DFT results

crystal & space group & functional & total spin moment [μB per formula unit] \\
\hline
Ca16CeSi7O32 & Pm & PBE0 & 0.00 \\